Simulation summary

Q: What does RPBE give for a (201) slab of maslovite (BiPtTe)?
A: The workfunction is 4.44 eV.

Q: What does r2SCAN give for rhombohedral Ca2CuO2Cl [R-3m, rhombohedral]?
A: The density-of-states mass of conduction electrons is 3.1 m_e, the 300 K effective density of conduction-band states NC is 1.4e+20 cm^-3, the splitting between the lowest and second-lowest conduction bands is 1.75 eV, the hole mass is 19 m_e, the valence band DOS mass is 34 m_e and the hole effective density of states (Nv) at room temperature is 5.1e+21 cm^-3.

Task: estimate the r2SCAN result for monoclinic Ti9C6Sb2 [C2/m, monoclinic].
Answer: modulus of rigidity 98 GPa and modulus of elasticity 243 GPa

Q: What does r2SCAN+U+rVV10 give for monoclinic Co2SbBr8 [C2/m, monoclinic]?
A: The hole effective mass mh* at 7° to the [10−1] axis is 3.1 m_e, the hole effective mass along the b axis is 5.2 m_e and the hole effective mass mh* at 32° to the [101] axis is 11 m_e.

Task: estimate the HSE06 result for rhombohedral BiMgIn2O6 [R3, rhombohedral].
Answer: calculated energy band gap 0.78 eV

Q: What does r2SCAN give for orthorhombic PtCo2PdNi4 [Pmmm, orthorhombic] (-1% [100] uniaxial strain) (remark: doubtful: the cells may be in different spin or electronic states, so their differences needn't come from the stated change)?
A: The net magnetization is 0.97 μ_B/atom.

Task: estimate the the study of a defect (r2SCAN+rVV10, against HSE06's band edges) result for interstitial H in Sr8Sb4OF2 [I4/mmm].
Answer: E_f(defect) at EF = (EV + EC)/2 for the most favorable chemical potentials 1.04 eV

Q: What does r2SCAN give for cubic LaPdCu4 [F-43m, cubic]?
A: The electric field gradient Vzz at La is 0.00 ×10²¹ V/m², the electric field gradient Vzz at Pd is 0.00 ×10²¹ V/m², the electric field gradient Vzz at Cu is -3.62 ×10²¹ V/m², the EFG asymmetry parameter η at the Cu site is 0.00, the magnitude of CQ(Cu) is 19.3 MHz and the highest Cu NQR frequency is 9.63 MHz.

Q: What does r2SCAN give for tetragonal YAgSb2 [P4/nmm, tetragonal]?
A: The mean Bader atomic volume of yttrium is 16.7 Å^3, the mean Bader atomic volume of silver is 20.3 Å^3 and the mean Bader atomic volume of antimony is 30.7 Å^3.

Task: estimate the r2SCAN+rVV10 result for monoclinic CoPt7Ge2 [Cm, monoclinic].
Answer: V/N 15.7 Å³ per atom

Q: What does PET-OMat-S (machine-learned potential) give for Co3NiCu3 [Imm2]?
A: The bulk modulus B0 is 170 GPa.

Q: What does r2SCAN give for orthorhombic Cu2MgSiSe2S2 [Fmm2, orthorhombic] (300 K)?
A: The median mean free path (MFP) of heat-conducting phonons is 120 nm, the v_median of heat-carrying phonons is 2.5 km/s and the median phonon lifetime (heat-carrying modes) is 43 ps.

Q: What does r2SCAN give for Al on Hf's site next to Sc on Hf's site in HfZrO4 [Pc] (an ordered alloy) (remark: the host may rearrange around Al_Hf–Sc_Hf(0))?
A: The (0/2-) transition level above the valence band is 0.73 eV.

Task: estimate the r2SCAN result for monoclinic MoTlOCl4 [C2, monoclinic] (+1.5% equibiaxial strain in (100)).
Answer: net magnetization 0.14 μ_B/atom

Task: estimate the SevenNet-l3i5 (machine-learned potential) result for monoclinic AuInGeSe2S2 [C2, monoclinic] (superlattice with 1/1 periodicity).
Answer: ΔHf -0.28 eV/atom

Q: What does r2SCAN+rVV10 give for the P63/mmc Ti(10-11)/Pm-3m SrHg(100) interface?
A: The work of separation is 2.59 J m⁻², the minimum distance across the interface d_min is 2.71 Å and the work function of the film minus that of the substrate is 0.167 eV.

Task: estimate the r2SCAN result for tetragonal Ni5Ir3 [P4/mmm, tetragonal].
Answer: density of states at the Fermi level with spin-orbit coupling 1.21 per eV per atom and atomisation energy per atom including spin-orbit effects 5.19 eV/atom

Q: What does r2SCAN give for Ce2(CN2)NCl [Cmmm]?
A: The me* along a is 3.8 m_e, the electron effective mass along c is 4.8 m_e and the me* along b is 14 m_e.

Task: estimate the r2SCAN result for trigonal PdAuV2S4 [P-3m1, trigonal].
Answer: elastic constant C11 125 GPa, elastic constant C12 15.8 GPa, elastic constant C13 61.5 GPa, elastic constant C33 422 GPa, elastic constant C44 31.0 GPa and elastic constant C14 0.2 GPa

Task: estimate the r2SCAN result for hexagonal Sr2PdAuAs2 [P-6m2, hexagonal].
Answer: plasma energy ħω_p along a 4.4 eV and c-axis plasma frequency 0.23 eV

Task: estimate the r2SCAN result for monoclinic Pt6Zn3Ga [P21/m, monoclinic].
Answer: Pt 5d contribution to N(EF) in states per eV per Pt atom 0.38, Zn 3d contribution to N(EF) in states per eV per Zn atom 0.010, Ga 4s contribution to N(EF) in states per eV per Ga atom 0.063 and Ga 4p contribution to N(EF) in states per eV per Ga atom 0.22

Task: estimate the r2SCAN result for the Rb 3d core level of Rb2Hg3Te4 [Pbcn] (reference: rubidium, in space group 229).
Answer: binding energy relative to the valence band maximum 110.13 eV, core-level shift (CLS) -1.87 eV, initial-state contribution to the core-level shift -2.54 eV and final-state contribution to the core-level shift 0.68 eV

Q: What does vdW-DF-cx give for orthorhombic SiS [Cmcm, orthorhombic]?
A: The ΔHf is -0.44 eV/atom.

Task: estimate the r2SCAN result for low quartz (SiO2).
Answer: position of the strongest Raman peak 463 cm-1, % of total integrated Raman intensity in the dominant peak 49, scattering efficiency of the most intense Raman band 34 ×10⁻⁹ per cm per sr, total Raman scattering efficiency 70 ×10⁻⁹ per cm per sr and mean optical dielectric constant 2.38
As measured, it has an electronic permittivity of 2.4 (α-quartz).